Calculations on VMnRuRh intermetallic (F-43m, cubic) with r2SCAN meta-GGA yield an abs. cross section per particle volume (small sphere in water, 400–700 nm) of 7.7 μm²/μm³ and an abs. cross section per particle volume (small sphere in water, 700–1350 nm) of 2.4 μm²/μm³.
With r2SCAN meta-GGA, we obtain for Zr4ZnGa intermetallic (I422, tetragonal) an abs. cross section per particle volume (small sphere in water, 400–700 nm) of 14 μm²/μm³ and an abs. cross section per particle volume (small sphere in water, 700–1350 nm) of 4.8 μm²/μm³.